{"compound": "GaPdRhSc", "space_group": "I-4m2, #119", "method": "r2SCAN meta-GGA", "Ga 4s PDOS per atom integrated over occupied states": 1.2, "centre of gravity of the occupied Ga 4s states with respect to the Fermi energy [eV]": -7.16, "Ga 4p PDOS per atom integrated over occupied states": 2.3, "centre of gravity of the occupied Ga 4p states with respect to the Fermi energy [eV]": -3.49}